DFT results

compound & space group & system & theory & result \\
\hline
YCo2SiC & Cmcm & - & r2SCAN & EF-referenced center of mass of the occupied C 2p partial DOS -4.26 eV \\
tetragonal LaOF & P4/nmm & N on O's site & DD-RSH-CAM & (−1/0) level relative to the valence band maximum 3.51 eV; (−1/0) level's depth below the conduction band minimum 4.55 eV \\
monoclinic Li4GdOsO6 & C2 & - & r2SCAN & Li–O nearest-neighbor distance 1.98 Å; Os–O nearest-neighbor distance 1.98 Å; Gd–O nearest-neighbor distance 2.26 Å \\
monoclinic Sc2ZnAl2 & C2/m & - & r2SCAN & Sc 3d partial density of states at the Fermi level per eV per Sc atom 1.04; Zn 3d partial density of states at the Fermi level per eV per Zn atom 0.016; Al 3p partial density of states at the Fermi level per eV per Al atom 0.27 \\
monoclinic Pb5C2Ge3 & Cm & - & PET-OMat-S (machine-learned potential) & formation energy from the elements 0.80 eV/atom \\
ilmenite-type zinc metatitanate & R-3 & +0.5% uniaxial strain along [0001] & rigid-ion Morse (force field) & E(ε) − E(0) 0.204 meV atom⁻¹; stress along the uniaxial loading direction (positive for tension) 1.224 GPa \\
monoclinic CdBr2·2H2O & C2/m & - & r2SCAN+rVV10 & VB1–VB2 splitting 0.47 eV \\
hexagonal YMg2Cu9 & P6_3/mmc & - & r2SCAN & avg. Bader vol. (Y) 15.0 Å^3; avg. Bader vol. (Mg) 6.3 Å^3; avg. Bader vol. (Cu) 15.9 Å^3 \\